Simulation summary

According to r²SCAN + spin-orbit coupling, free holes in pyrochlore Bi2Sn2O7 in Fd-3m, cubic (remark: The holes are so heavy that they may hop rather than move in bands, which the calculation assumes) has a Seebeck coefficient at 300 K (doping 1e+18 per cm³) of 811 μV/K, a Seebeck coefficient at 300 K (doping 1e+19 per cm³) of 613 μV/K, a Seebeck coefficient at 300 K (doping 1e+20 per cm³) of 414 μV/K and a Seebeck coefficient at 300 K (doping 1e+21 per cm³) of 214 μV/K.

At the r²SCAN level, ScHfZrCu in P4mm shows a field gradient Vzz (Cu) of -1.99 ×10²¹ V/m², a field gradient's asymmetry (Cu) of 0.00, a quadrupole coupling size (Cu) of 10.6 MHz and a highest NQR line (Cu) of 5.29 MHz.

At the GGA-PBEsol level, a (100)-oriented AgSn5Sb4 surface in I4/mmm, tetragonal (t_film = 12.0 Å) shows a surface energy of 0.30 J/m2.

At the r²SCAN with HSE06 band edges level, the FeHf/a-SiO2 interface (remark: a learned potential made the glass; doubtful) shows a hole barrier of 5.63 eV.